First-principles data

EAM (force field) run on Fe4Co (I4/m) finished: unit cell volume (10 atoms) = 115.7 Å³